Within r2SCAN+rVV10, Ba4Cr2S9U [P321] is found to have a theoretical density of 4.97 g/cm^3.